Simulation summary

V4Ru5Si in P4/mmm
functional: r2SCAN meta-GGA
magnetisation μ_0M: 0.29 T
spin polarization of the density of states at the Fermi level: 70 %

CaNiGa3 in I4mm
functional: r2SCAN meta-GGA
bare plasma frequency ω_pl: 5.86 eV
rms band velocity at the Fermi level: 7.26 ×10⁵ m/s
ρ·λ: 10.9 ×10⁻¹⁶ Ω m²
ω_p,min: 5.73 eV
maximum Drude plasma frequency: 5.92 eV
ρλ product along the best axis: 10.3 ×10⁻¹⁶ Ω m²

CrFe2S4 in P-1
functional: SevenNet-0 (machine-learned potential)
mean atomic volume: 14.7 A^3/atom

Ca3YbN2I2 in P3m1
functional: r2SCAN meta-GGA
effective mass of electrons in the (001) plane: 0.59 m_0
m_e*[001]: 2.3 m_0

TiTaW2 in P-3m1, V_W× (next to 4 Ti and 4 W), supercell size: 36 atoms, reference: pure elements
functional: DFT (PBEsol)
energy of formation: 3.74 eV

AgZn3Ga4 in C2/m
functional: r2SCAN meta-GGA
mean atomic volume: 16.7 A^3/atom

Ho2NiGe6 in Amm2
functional: r2SCAN meta-GGA
energy width ΔE of the hyperbolic window: 0.00 eV
mean imaginary part of the interband dielectric function from 800 to 2500 nm: 39

F-43m CuBr(100) on Fd-3m C(100)
functional: r²SCAN+rVV10
shortest interatomic distance across the interface: 1.90 Å